First-principles data

K2O2 (Immm) was studied in r²SCAN, where its net moment equals 0.00 μB per formula unit.

Within r²SCAN, CsFeOS (Ima2, #46) is found to have a total magnetic moment of 0.00 μB per formula unit.

Within r²SCAN, Rb$_5$AlO$_4$ (Pnma, #62) is found to have a total spin moment of 0.00 μB/formula unit.

Within r2SCAN+rVV10, Ra$_2$CaI$_6$ (P$\bar{6}$2m, #189) is found to have a total magnetic moment of 0.00 μB/formula unit.

Within PBEsol, Co$_2$Ni$_4$Cu (R$\bar{3}$m, #166) (remark: the magnetic order is undecided) is found to have a total spin moment per formula unit of 5.65 μB.

2H-molybdenum(IV) selenide was studied in r2SCAN+rVV10, where its magnetic moment per formula unit equals 0.00 μB.

Within r²SCAN, La2FeBiO6 (R-3) (remark: not the ground state) is found to have a magnetic moment per formula unit of 5.0 μB.

Within PBEsol, Co$_6$Ir$_4$Zn$_2$Ga$_7$Al (C2/m, #12) is found to have a total spin moment of 0.05 μB per formula unit.

SnI$_2$Cl$_6$ (Imm2, #44) was studied in rev-vdW-DF2, where its total spin moment per formula unit equals 0.00 μB.

Within PBE, YFe4Ge2 (Pnnm) is found to have a magnetic moment of 0.00 μB per formula unit.

Sr$_3$CaMn$_3$TiO$_{12}$ (Pma2, #28) was studied in HSE06, where its total spin moment equals 0.00 μB per formula unit.

Within r²SCAN, Cs$_{16}$OF$_{15}$ (R$\bar{3}$m, #166) (remark: the magnetic order is undecided) is found to have a magnetic moment of 1.00 μB/formula unit.

SrGa$_2$Te$_2$Se$_2$ (Cccm, #66) was studied in r2SCAN+rVV10, where its total magnetic moment equals 0.00 μB per formula unit.

CoCu (I4$_1$/amd, #141) was studied in PBE (remark: another spin order may be lower), where its magnetic moment equals 1.63 μB/formula unit.

ZnGaAlAs$_2$S (Imm2, #44) was studied in HSE06, where its total magnetic moment equals 0.00 μB/formula unit.

Within vdW-DF-cx, L12 FePd3 (Pm-3m) is found to have a total magnetic moment of 4.3 μB per formula unit.

SrCuCrS$_3$ (Cmcm, #63) was studied in r²SCAN, where its magnetic moment equals 3.0 μB/formula unit.

MgRuAlB$_6$ (Pbam, #55) was studied in r2SCAN+rVV10, where its total magnetic moment equals 0.00 μB/formula unit.

Within r²SCAN, NiHg (Pm-3m) is found to have a net moment of 0.00 μB/formula unit.

Na$_4$MgHgF$_8$ (P$\bar{1}$, #2) was studied in r2SCAN+rVV10, where its magnetic moment equals 0.00 μB per formula unit.

Within r2SCAN+U, TbMnO$_4$ (I4$_1$/amd, #141) (remark: 4f moments left out) is found to have a magnetic moment per formula unit of 0.00 μB.

Within r²SCAN, Ba$_2$CuZrN$_3$ (C2/m, #12) is found to have a total magnetic moment per formula unit of 0.00 μB.

half-Heusler HfCoBi was studied in r²SCAN, where its total spin moment equals 0.00 μB/formula unit.

Rh2CrGa (P4/mmm) was studied in r²SCAN, where its net magnetic moment equals 0.00 μB/formula unit.

bismuthyl iodide (I4/mmm, #139) was studied in r2SCAN+rVV10, where its magnetic moment equals 0.00 μB/formula unit.

Ga$_5$Al(BO$_3$)$_6$ (P$\bar{3}$, #147) was studied in r²SCAN, where its net moment per formula unit equals 0.00 μB.

Within rev-vdW-DF2, LuPt$_2$Te$_6$ (P$\bar{3}$m1, #164) is found to have a total magnetic moment of 0.00 μB per formula unit.

Within mBEEF, MnPdNi$_4$ (F$\bar{4}$3m, #216) is found to have a net moment per formula unit of 6.74 μB.

Within revPBE, L12 Fe$_3$Pt (Pm$\bar{3}$m, #221) is found to have a net magnetic moment of 8.58 μB/formula unit.

Within r2SCANh, Y7ScTa24N48 (Cm) is found to have a total spin moment per formula unit of 0.00 μB.

Within r²SCAN, Co$_3$Pt (I4/mmm, #139) is found to have a net moment per formula unit of 6.06 μB.

LaCo$_2$Al$_3$ (Cmcm, #63) was studied in r²SCAN, where its net magnetic moment equals 0.00 μB per formula unit.